Simulation summary

Cu-Sn compound Cu3Sn [P63/mmc], Pt at infinite dilution
functional: r²SCAN
remark: it replaces Cu; with a chemical potential of 0.0 eV for the replaced atom
solution energy relative to the elemental solute: -0.81 eV